1. Sn$_{3}$CuK(103) in I4mm, tetragonal: r²SCAN (remark: on the first side of (103), C next to Cu and K, H to Cu and Sn) r2SCAN dissociative adsorption energy of CH$_{4}$ (adjacent fragments) 1.00 eV